Calculated properties

r2SCAN+rVV10 gives Cl2Po2Th (C2/m, No. 12) a real relative permittivity (n² − k²) at 633 nm of 1.8 and an ε2 at 633 nm of 2.7.

r²SCAN predicts that GaMgNi2 (P4/mmm, No. 123) has a real relative permittivity (n² − k²) at 633 nm of -2.8 and an ε2 at 633 nm of 11.

r²SCAN predicts that Rh3Tl2S2 (R-3m) has a real relative permittivity (n² − k²) at 633 nm of -3.1 and an ε2 at 633 nm of 14.

r²SCAN predicts that Pt4Sn12Sr (Im-3, No. 204) has a real relative permittivity (n² − k²) at 633 nm of 1.9 and an ε2 at 633 nm of 16.

r²SCAN gives NbFe4Al3 (P4/mmm) a real relative permittivity (n² − k²) at 633 nm of 10 and an ε2 at 633 nm of 18.

r²SCAN gives In3LiRh4 (I4/mmm, No. 139) a real relative permittivity (n² − k²) at 633 nm of -0.37 and an ε2 at 633 nm of 19.

r²SCAN gives Sc4Ni2In5 (P2/m) a real relative permittivity (n² − k²) at 633 nm of -2.5 and an ε2 at 633 nm of 16.

r²SCAN gives Ga2GeRh (Cmcm, No. 63) a real relative permittivity (n² − k²) at 633 nm of -1.4 and an ε2 at 633 nm of 29.

r²SCAN predicts that AuCuPd (I4mm, No. 107) has a real relative permittivity (n² − k²) at 633 nm of -9.2 and an ε2 at 633 nm of 16.

r²SCAN gives Sc2Si4W3 (P21/c, No. 14) a real relative permittivity (n² − k²) at 633 nm of 2.6 and an ε2 at 633 nm of 21.

r²SCAN gives In2S4Sc (Imma, No. 74) a real relative permittivity (n² − k²) at 633 nm of 3.4 and an ε2 at 633 nm of 1.8.

r²SCAN predicts that Pt9Ti2Y (P4/mmm, No. 123) has a real relative permittivity (n² − k²) at 633 nm of 20 and an ε2 at 633 nm of 37.

r²SCAN gives CuMgSc2 (P4/mmm, No. 123) a real relative permittivity (n² − k²) at 633 nm of -6.2 and an ε2 at 633 nm of 14.

r²SCAN gives Pt2Sn2Sr (P4/nmm, No. 129) a real relative permittivity (n² − k²) at 633 nm of -9.9 and an ε2 at 633 nm of 14.

r²SCAN gives Y3Ir2Si4 (C2/m) a real relative permittivity (n² − k²) at 633 nm of -2.1 and an ε2 at 633 nm of 13.

r²SCAN predicts that Cu4Ge3La2Si (P-4m2, No. 115) has a real relative permittivity (n² − k²) at 633 nm of 2.4 and an ε2 at 633 nm of 19.

r²SCAN predicts that Pd13S3 (Fd-3m) has a real relative permittivity (n² − k²) at 633 nm of -3.7 and an ε2 at 633 nm of 19.

r²SCAN predicts that Ba3Sn2Zn2 (C2/m, No. 12) has a real relative permittivity (n² − k²) at 633 nm of 4.5 and an ε2 at 633 nm of 14.

r²SCAN gives SrMgAu2 (Pnma) a real relative permittivity (n² − k²) at 633 nm of -10 and an ε2 at 633 nm of 11.

r²SCAN predicts that Pd3Rh (I4/mmm, No. 139) has a real relative permittivity (n² − k²) at 633 nm of -20 and an ε2 at 633 nm of 26.

r²SCAN gives MgNi2Ti2 (P4/mbm, No. 127) a real relative permittivity (n² − k²) at 633 nm of 3.6 and an ε2 at 633 nm of 25.

r²SCAN predicts that Ag2EuZn3 (P6/mmm, No. 191) has a real relative permittivity (n² − k²) at 633 nm of -11 and an ε2 at 633 nm of 11.

r²SCAN gives BaPd2Al2 (I4/mmm) a real relative permittivity (n² − k²) at 633 nm of -14 and an ε2 at 633 nm of 11.

r²SCAN predicts that Hf4IrAu (P4/mmm) has a real relative permittivity (n² − k²) at 633 nm of 2.6 and an ε2 at 633 nm of 20.